First-principles data

barium oxide (100) on lanthanum scandate (001); r2SCAN+rVV10; work of separation 0.758 J m⁻²; minimum atom–atom distance between film and substrate 2.36 angstrom; interface dipole barrier -1.54 eV
La₄SrSi₃O₁₃ in P6₃; HSE06 hybrid DFT; theoretical bandgap energy 6.47 eV
C9H10N4O2S in P-1; r2SCAN+rVV10; energy above the convex hull 201 meV/atom; atomization energy per atom 4.84 eV per atom; density 1.61 g cm⁻³
Cu₃YGe in P4mm; DFT (PBEsol); c33 182.5 GPa; c44 57.57 GPa; polarization-averaged intraband plasma energy 5.517 eV; intraband plasma energy for polarisation parallel to the basal plane 5.237 eV; intraband plasma energy for polarisation parallel to the c axis 6.036 eV; ρ0λ averaged over transport directions 10.88 10⁻¹⁶ Ω m²
c-diindium trioxide; r2SCAN+rVV10; εs 10.3
InZn₁₁Au in C2/m; r2SCAN meta-GGA; V/N 16.0 Å^3/atom
Ag2Au4In3 in C2/m; r2SCAN meta-GGA (remark: metallic, and in good metals electrons carry most of the heat); Pugh's ratio B/G 4.84; longitudinal wave speed cL 3.03 km s⁻¹; shear sound velocity 1.22 km s⁻¹; Debye sound velocity vD 1.38 km s⁻¹; characteristic Debye temperature Θ 151 K; glass limit of κ_lat 0.41 W/(m K)
Hf2Zr6Co3Au in C222; r2SCAN meta-GGA; V/N 19.1 Å^3/atom
SrCa2Au4 in Immm; r2SCAN meta-GGA; Fermi-level DOS projected onto Sr 4d orbitals (per eV per Sr atom) 0.43; Fermi-level DOS projected onto Ca 3d orbitals (per eV per Ca atom) 0.32; Fermi-level DOS projected onto Au 5d orbitals (per eV per Au atom) 0.037
In₂CuAgS₄ in I4̄2m, (1 0 0) facet, 5.6 Å film; r2SCAN meta-GGA; surface EA 4.51 eV
FeTa₄P in P4/mcc; r2SCAN meta-GGA; enthalpy of formation -0.38 eV per atom
ScAuO₂ in P6₃/mmc; HSE06 hybrid DFT; theoretical bandgap energy 3.01 eV
BaTi₀.₅Ge₀.₅O₃/LaGa₀.₅In₀.₅O₃ heterojunction on a (001) LaScO₃ substrate; a dielectric-dependent hybrid + SOC; valence band offset Ev(BaTi₀.₅Ge₀.₅O₃) − Ev(LaGa₀.₅In₀.₅O₃) 0.269 eV; theoretical band gap Eg of BaTi₀.₅Ge₀.₅O₃ 3.930 eV; theoretical band gap Eg of LaGa₀.₅In₀.₅O₃ 5.232 eV
SnIn₂Au₈ in Immm; r2SCAN meta-GGA; V/N 19.6 Å^3/atom
V on amorphous HfO2; r2SCAN meta-GGA (remark: a learned potential made the glass; this method failed a lab check: effective work function on HfO₂); effective workfunction Φ_eff 3.751 eV
ordered W₁.₅Mo₁.₅Pt in P4̄m2; EAM (force field); bulk modulus 157 GPa